compound, space group, functional, remark, net moment per formula unit [μB]
Th2Pt2Sn, P4/mbm, r²SCAN, -, 0.00
orthorhombic ZnSnSiO5, #62, r2SCAN+rVV10, -, 0.00
monoclinic CaGa4O7, #15, r2SCANh, -, 0.00
rhombohedral Y18Cu6TiSi5S42, #146, r2SCANh, -, 0.00
monoclinic boron trioxide, #7, r²SCAN, -, 0.00
monoclinic cobalt sesquisulfide, #12, r²SCAN, -, 0.00
tetragonal Fe2Co2PtNi, #99, SCAN, another spin order may be lower, 10.62
tetragonal UPt2Ge2, #129, r²SCAN, -, 0.00
rhombohedral NiPt, #166, r²SCAN, -, 1.09
trigonal Cu2RhPt, #156, optB88-vdW, -, 0.41
rhombohedral LiBiCr2O6, #146, r²SCAN, -, 4.0
2H-cesium nickel fluoride, -, r²SCAN, -, 2.0
MgBeTe2, I-42d, HSE06+D3, -, 0.00
triclinic BaRuI6, #2, r²SCAN, -, 0.00
RbNa4Cu3F12, Im-3, r²SCAN, -, 2.0
monoclinic Ga(CO3)F, #13, r2SCAN+rVV10, -, 0.00